| formula | space group | method | remark | result |
|---|---|---|---|---|
| CdHg2S3 | P3m1 | DFT (PBEsol) | - | cell volume (Z = 1) 151.5 Å³; volume per atom 25.25 Å³ |
| Cd4As2I3 | Pa-3 | MS2 | - | cell volume 2216 Å³; number of formula units Z 8 |
| AgGaSe2 | P-4m2 | DFT (PBEsol) | - | cell volume 97.22 Å³; number of formula units Z 1; volume per atom 24.31 Å³ |
| Sn3SbF9 | Pbcm | r2SCAN meta-GGA | - | cell volume (Z = 4) 907.4 Å³ |
| ordered CsGe0.5Si0.5 | C2 | r2SCAN meta-GGA | - | cell volume 1292 Å³; number of atoms in the cell 32; volume per atom 40.36 Å³ |
| Ti2TaAgCd | I4mm | r2SCAN meta-GGA | - | cell volume 178.1 Å³; number of atoms in the cell 10 |
| Li2Mg9Ni4HfO16 | I4/mmm | r2SCAN meta-GGA | - | cell volume 596.5 Å³; number of formula units Z 2; volume per atom 9.320 Å³ |
| selenium disulfide | C2 | PBE+D3(BJ) | doubtful | cell volume 139.5 Å³; number of formula units Z 2 |
| MoCo2Al | Fm-3m | DFT-LDA | - | cell volume 190.9 Å³; number of atoms in the cell 16 |
| K2MgTe2 | Cmc21 | r2SCAN+rVV10 | - | cell volume (Z = 4) 733.2 Å³; volume per atom 36.66 Å³ |
| RbCu2ThCl8 | P-1 | r2SCAN+U+rVV10 | - | cell volume (Z = 1) 328.8 Å³ |
| Co2NiB | I-4 | DFT (PBEsol) | - | cell volume 286.5 Å³; number of formula units Z 8 |
| HfCuSi2 | P4/nmm | HISS | - | cell volume (Z = 2) 120.2 Å³ |
| Ga3AlN4 | Pmc21 | GFN1-xTB (tight binding) | - | cell volume 204.9 Å³; number of formula units Z 2 |
| L12 Fe3Ga | - | HSEsol | - | cell volume 48.93 Å³; number of formula units Z 1 |
| La16Al15SbO48 | R3 | r2SCAN meta-GGA | - | cell volume (hexagonal axes, 240 atoms) 2688 Å³ |
| Cu2GaAlTe4 | I-4 | r2SCAN meta-GGA | - | cell volume (16 atoms) 437.9 Å³ |
| Mg2SiSe4 | Fd-3m | r2SCAN+D3(BJ) | - | cell volume 1220 Å³; number of atoms in the cell 56 |
| ScMgPt2 | P4/mmm | r2SCAN meta-GGA | - | cell volume (4 atoms) 66.48 Å³ |
| InSbS3 | R3m | PBE+D3(BJ) | - | cell volume (hexagonal axes, Z = 3) 342.9 Å³ |
| MgCu4Zn8 | I4/mmm | r2SCAN meta-GGA | - | cell volume 359.6 Å³; number of formula units Z 2 |
| AgRhF4 | P-421m | r2SCAN+rVV10 | - | cell volume (Z = 2) 170.9 Å³ |
| CoNiSi | P63/mmc | DFT (PBEsol) | - | cell volume 62.81 Å³; number of atoms in the cell 6; volume per atom 10.47 Å³ |
| Dy2CuAu | Fm-3m | HSE06 hybrid DFT | - | cell volume (Z = 4) 357.7 Å³ |